When amorphous Hf57Al31Zr12 oxide is calculated with r2SCAN with HSE06's shift (remark: a learned potential made the glass), the computed optical gap E_opt from Tauc extrapolation is 5.410 eV and the n(633 nm) is 2.012.